Computed values

compound & symmetry & system & theory & result \\
\hline
ScCoCuIn & F$\bar{4}$3m & - & r2SCAN & wavelength (dip in reflectance) 400 nm; reflectance (dip in reflectance) 36 % \\
TaPd$_6$Au & P4/mmm & - & r2SCAN & plasma frequency 4.56 eV; rms Fermi velocity 5.33 ×10⁵ m/s; resistivity times mean free path 14.2 ×10⁻¹⁶ Ω m²; lowest plasma frequency 3.56 eV; highest plasma frequency 4.99 eV; resistivity times mean free path along best axis 12.3 ×10⁻¹⁶ Ω m² \\
Nb$_3$Rh(111) slab & Pm$\bar{3}$n & half a layer of Rh termination above 3 Nb & r2SCAN & surface energy 2.65 J/m² \\
NiCu$_3$Ga$_4$Al$_4$ & R$\bar{3}$m & - & r2SCAN & magnetic moment 0.00 μB per atom \\
MnHfO$_3$ & P6$_3$cm & - & r2SCAN+U & density 7.74 g/cm³; energy above competing phases 19 meV/atom \\
HfGe$_8$Si$_3$Se$_{24}$ & P1 & - & r2SCAN+rVV10 & density 4.68 g/cm³; energy above competing phases 42 meV/atom; cohesive energy 3.70 eV/atom \\
K$_2$BrClF$_8$ & Immm & - & r2SCAN shifted to the HSE06 gap & refractive index at 589 nm (along a) 1.38; refractive index at 589 nm (along b) 1.81; refractive index at 589 nm (along c) 1.82 \\
Zn$_3$Ga$_2$O$_6$ & R3m & - & r2SCAN & volume 11.1 Å³ per atom \\
AgYTe$_2$(001) deposited on SiO$_2$(001) (P4$_1$2$_1$2) & - & - & r2SCAN+rVV10 & shortest distance across 2.06 Å \\
Ba$_3$Lu$_2$OsO$_9$ & P$\bar{3}$m1 & - & r2SCAN & calculated band gap 0.00 eV \\
AgGaTeSe & Cc & Ni on the Ga site (NiGa), at the allowed chemical potentials that minimize its formation energy & r2SCAN+rVV10 with HSE06 band edges & formation energy with Fermi level in mid gap 0.86 eV \\
Na$_2$AgPbF$_6$ & R3 & - & r2SCAN & calculated band gap 0.00 eV \\